* V$_{3}$Mo$_{2}$Cr$_{2}$ (C2/m, monoclinic): r2SCAN with spin–orbit coupling orbital moments (spins along b, Mo) -0.005 μB
* InAlP2 (I-42d), Mg on In's site, in the growth that favours it most: r2SCAN with HSE06 band edges formation energy with Fermi level in mid gap 0.34 eV
* Cs$_{10}$Bi$_{8}$Cu$_{4}$S$_{19}$ (R3m, rhombohedral): r2SCANh calculated band gap 1.85 eV
* Ca$_{2}$YPt$_{9}$ (R-3m, rhombohedral): r2SCAN meta-GGA field gradient Vzz (Ca) 0.15 ×10²¹ V/m², field gradient's asymmetry (Ca) 0.00, quadrupole coupling size (Ca) 0.153 MHz, highest NQR line (Ca) 0.033 MHz, field gradient Vzz (Y) 10.6 ×10²¹ V/m², field gradient's asymmetry (Y) 0.00
* TiMn$_{2}$ (R-3m, rhombohedral): r2SCAN meta-GGA largest atomic moment 2.59 μB, magnetisation 0.51 T, size of the spin polarisation at Fermi level 9 %
* Nb(110)/1L SnS contact: r2SCAN+rVV10 (remark: the sheet didn't stay whole) unrelaxed work of separation 4.87 J/m², work function of the contact 4.70 eV, change of vacuum level on adding the sheet -0.176 eV
* K$_{2}$Cd(CO$_{3}$)$_{2}$ (R-3m, rhombohedral): HSE06 hybrid DFT calculated least direct gap 4.56 eV
* Ca3WO6 (C2/m): r2SCAN meta-GGA distance to the next valence band 0.01 eV
* Ba$_{3}$SrRe$_{2}$N$_{6}$ (P-3m1, trigonal): HSE06 hybrid DFT calculated band gap 3.08 eV
* Ca$_{4}$CePu$_{3}$N$_{8}$ (R-3m, rhombohedral): r2SCAN meta-GGA volume 15.2 Å³ per atom
* Mg$_{3}$HgTe$_{4}$(210) surface (P-43m, cubic): r2SCAN meta-GGA surface energy 0.36 J/m²
* LaV$_{2}$Ir$_{2}$ (I4/mmm, tetragonal): r2SCAN meta-GGA volume 18.9 Å³ per atom